First-principles data

Q: What does PBE+D3(BJ) give for W3MoS8 in Imm2 (+2% biaxial strain in the (010) plane)?
A: The harmonic mean of the directional hole effective masses is 0.597 m_e, the E_strained − E_unstrained is 12.05 meV atom⁻¹ and the average in-plane normal stress (+ tensile, − compressive) is 5.534 GPa.